compound & space group & theory & result \\
\hline
galena (lead sulphide) & - & rVV10 & conventional cell volume 219.7 Å³; number of atoms in the cell 8; volume per atom 27.46 Å³ \\
delafossite CuGaO2 & R-3m & SevenNet-0 (machine-learned potential) & conventional cell volume (hexagonal axes, 12 atoms) 136.1 Å³ \\